Simulation summary

TaMoN2I2 (P-6m2)
functional: PBE+D3(BJ)
unit-cell volume: 101.7 Å³
number of atoms in the cell: 6
volume per atom: 16.96 Å³

TlBiSe2 (R-3m)
functional: vdW-DF-cx
volume of the unit cell (hexagonal axes, 12 atoms): 359.9 Å³